DFT-r2SCAN gives NaCu6In6 (space group Immm, orthorhombic) a volume of the conventional unit cell (Z = 2) of 451.9 Å³.
DFT-r2SCAN gives zircon-type ZrSiO4 a cell volume V (24 atoms) of 263.0 Å³ and a volume per atom of 10.96 Å³.
r2SCAN+U gives V7SiO20 (space group P-1, triclinic) a volume of the unit cell of 767.8 Å³ and a number of formula units Z of 2.
DFT-PBEsol predicts that LaNi2P2 (space group I4/mmm, tetragonal) has a unit cell volume (10 atoms) of 149.2 Å³.
PET-OMat-S (machine-learned potential) predicts that GeSiO4 (space group I-4, tetragonal) has a unit cell volume of 191.4 Å³ and a number of atoms in the cell of 12.
PET-OMat-S (machine-learned potential) predicts that Ba4Y2ScSbSe10 (space group Cm) has a unit cell volume (36 atoms) of 1113 Å³.
AM05 predicts that KAsSe2 (space group Cc, monoclinic) has a unit cell volume (32 atoms) of 1072 Å³.
DFT-r2SCAN predicts that Li2TiWO6 (space group R3, rhombohedral) has a unit-cell volume (hexagonal axes, Z = 3) of 299.7 Å³.
DFT-r2SCAN gives Ag (space group Im-3m) a cell volume (2 atoms) of 34.99 Å³.
DFT-PBE gives BaAu (space group Pm-3m, cubic) a unit cell volume of 64.92 Å³ and a number of atoms in the cell of 2.
r2SCAN+D3(BJ)-ATM gives Si4C (space group I41/amd, tetragonal) a cell volume V (20 atoms) of 312.2 Å³.
r2SCAN+rVV10 predicts that rock-salt PbSe (space group Fm-3m) has a cell volume (Z = 4) of 231.6 Å³.